Computed values

K2FeIO6 (R3, No. 146) by DFT-r2SCAN -> calculated lowest direct bandgap 1.53 eV
InNbMo2S6 (P-62m, No. 189) by r2SCAN+rVV10 -> mean atomic volume 21.5 Å3/atom